According to r2SCAN meta-GGA, cubic perovskite MnTlCl3 in Pm-3m has a C66 of 18.2 GPa.